{"formula": "CaMoSbO6", "sg": "C2/c, no. 15", "case": "600 K", "xc": "r2SCAN+U", "phonon thermal conductivity [W/(m K)]": 1.9, "lattice thermal conductivity κ_l in the absence of isotopic disorder [W/(m K)]": 1.9, "lattice contribution to the thermal conductivity with 100 nm grains [W/(m K)]": 1.8, "lattice thermal diffusivity α_L [mm²/s]": 0.68, "constant-volume heat capacity [MJ/(m³ K)]": 2.87, "heat-capacity-weighted anharmonic phonon linewidth as a percentage of frequency": 6.6}
{"formula": "La2Cu4ZnHg3", "sg": "C222, no. 21", "xc": "PBEsol", "D(E) averaged from about 0.4 eV below to about 0.4 eV above E_F [states/eV per atom]": 0.617, "VRH shear modulus G [GPa]": 20.24, "E_VRH [GPa]": 56.32, "highest Γ-point phonon frequency of the simulation cell [1/cm]": 230.4, "energy of mixing ΔE_mix (reference states: LaCu2Zn2 and LaCu2Hg2, both in space group I4/mmm) [meV per atom]": 3.440, "ν (Hill average)": 0.391}
{"formula": "δ-Ni2Al3", "xc": "r2SCAN", "average interband ε₂ between 800 and 2500 nm": 16}
{"formula": "KLuZnS3", "sg": "Cmcm, no. 63", "xc": "r2SCAN", "CBM effective mass [m₀]": 0.61}
{"formula": "hexagonal InGaO3(0001)/monoclinic ScAl3N4(010) [wurtzite (11-20)] heterointerface", "xc": "r2SCAN+rVV10 with HSE06 band edges", "valence band offset ΔE_v (positive if lower in the substrate) [eV]": -1.75, "conduction band offset ΔE_c (positive if lower in the substrate) [eV]": -3.49}
{"formula": "La3PtSi3", "sg": "Imm2, no. 44", "xc": "r2SCAN", "La 5d partial density of states at the Fermi level per eV per La atom": 0.81, "La 4f partial density of states at the Fermi level per eV per La atom": 0.075, "Pt 5d partial density of states at the Fermi level per eV per Pt atom": 0.15, "Si 3p partial density of states at the Fermi level per eV per Si atom": 0.24}
{"formula": "BaSb2F12", "sg": "P-1", "xc": "r2SCAN+rVV10", "effective electron mass at 6° to the [111] direction [m₀]": 0.78, "effective electron mass at 11° to the [1−10] direction [m₀]": 0.81, "effective electron mass at 14° to the [11−1] direction [m₀]": 0.84}
{"formula": "Sr3Al3Ge2TaO14", "sg": "P321, no. 150", "xc": "HSE06+BSE", "binding energy E_bind of the lowest momentum-direct exciton [eV]": 1.116, "optical gap (lowest bright exciton) [eV]": 4.841, "n_BSE(589 nm)": 1.875}